DFT (r2SCAN) gives AlHf4C2S (P-6m2, no. 187) a unit cell volume of 125.8 Å³ and a number of atoms in the cell of 8.

PBE0 predicts that AcZrNbO6 (actinium zirconium niobium oxide) (P2/m, no. 10) has a unit cell volume (Z = 2) of 269.6 Å³.

PBE0 predicts that LiCrGe2O6 (P21/c) has a unit cell volume (40 atoms) of 434.8 Å³.

DFT (PBEsol) predicts that Sc4BiTe3 (scandium bismuth telluride) (Pmm2, no. 25) has a unit cell volume (Z = 1) of 201.7 Å³.

DFT (PBEsol) gives Al3P2As (Cm, no. 8) a unit cell volume (24 atoms) of 509.3 Å³.

DFT (r2SCAN) predicts that SrCuZnH (strontium copper zinc hydride) (P4/nmm, no. 129) has a unit cell volume of 150.0 Å³ and a number of formula units Z of 2.

PBE+U predicts that KNa2MnO3 (Pnma) has a unit cell volume (28 atoms) of 432.6 Å³.

rVV10 gives CClN (Pmmn) a unit cell volume (Z = 2) of 115.3 Å³.

RPBE+D3 gives wurtzite AlAs (P6_3mc, no. 186) a unit cell volume (Z = 2) of 92.73 Å³.

SevenNet-0 (machine-learned potential) predicts that Ca3Sr3SiS8 (R-3m, no. 166) has a unit cell volume (hexagonal axes, Z = 3) of 1152 Å³ and a volume per atom of 25.61 Å³.

PET-OMAD-S+D3(BJ) (machine-learned potential) predicts that H2InCl5 (P1) has a unit cell volume (8 atoms) of 179.1 Å³ and a volume per atom of 22.39 Å³.

EAM (force field) gives TiCo5 (P-62m) a unit cell volume of 72.57 Å³ and a number of atoms in the cell of 6.

CHGNet 0.3.0 (machine-learned potential) gives SrFeO2Cl (C2/m) (remark: not the ground state) a unit cell volume (Z = 4) of 375.4 Å³ and a volume per atom of 18.77 Å³.

SevenNet-l3i5 (machine-learned potential) predicts that intermetallic CoFe (Cmmm, no. 65) has a unit cell volume of 45.60 Å³ and a number of formula units Z of 2.

hybrid DFT (HSE06) predicts that Al2CaGe2As4 (P-3m1, no. 164) has a unit cell volume (Z = 1) of 219.1 Å³.

MACE-MPA-0 (machine-learned potential) gives Nb2WTiSi4 (niobium tungsten titanium silicide) (Pmm2, no. 25) (remark: doubtful: it relaxed to a cell whose proportions differ from the given one's by over 8%) a unit cell volume (8 atoms) of 123.5 Å³.

r²SCAN+D3(BJ) predicts that H12CuSnN2O6 (P-1, no. 2) has a unit cell volume (Z = 1) of 164.7 Å³.

DFT (PBE) predicts that Ti (Im-3m, no. 229) has a unit cell volume of 34.59 Å³ and a number of atoms in the cell of 2.

DFT (r2SCAN) gives RbRhH4 (rubidium rhodium hydride) (P-1, no. 2) a unit cell volume of 166.1 Å³ and a number of formula units Z of 2.

PET-OMAD-S (machine-learned potential) predicts that Mg5CdO6 (magnesium cadmium oxide) (P-3m1, no. 164) has a unit cell volume of 119.5 Å³ and a number of formula units Z of 1.

Stillinger-Weber (force field) gives Zn2SeTe (P3m1, no. 156) a unit cell volume of 102.6 Å³ and a number of formula units Z of 1.

MACE-MPA-0 (machine-learned potential) predicts that Zn3CSe (Pmmm, no. 47) has a unit cell volume of 86.05 Å³, a number of atoms in the cell of 5 and a volume per atom of 17.21 Å³.

GFN1-xTB (tight binding) predicts that SnGe5Si10 (P1, no. 1) has a unit cell volume of 371.5 Å³ and a number of formula units Z of 1.

SevenNet-l3i5 (machine-learned potential) predicts that Al2PtRh2IrMn2 (I-4, no. 82) has a unit cell volume of 453.2 Å³ and a number of formula units Z of 4.

DFT (r2SCAN) gives Pt5AlP (P4/mmm) a unit cell volume of 104.6 Å³ and a number of formula units Z of 1.

HISS gives ordered CaHf0.5Zr0.5P2 (P2/m, no. 10) a unit cell volume of 168.6 Å³ and a number of atoms in the cell of 8.

revTPSS predicts that Y2PdAg (P4/mmm) has a unit cell volume of 88.76 Å³ and a number of atoms in the cell of 4.

DFT (r2SCAN) gives ZrAg3NaSe3S (R3m, no. 160) a unit cell volume (hexagonal axes, Z = 3) of 734.6 Å³.

hybrid DFT (HSE06) predicts that TlHHfF6 (P1, no. 1) has a unit cell volume (Z = 1) of 178.3 Å³ and a volume per atom of 19.82 Å³.

DFT (PBEsol) predicts that intermetallic W6Cu7 (R-3m, no. 166) has a unit cell volume (hexagonal axes, 39 atoms) of 509.8 Å³.

r²SCAN+rVV10 gives SrIBr (Pnma, no. 62) a unit cell volume of 396.4 Å³ and a number of atoms in the cell of 12.

DFT (r2SCAN) gives Zr3TaC4 (zirconium tantalum carbide) (Pm-3m, no. 221) a unit cell volume of 99.92 Å³ and a number of atoms in the cell of 8.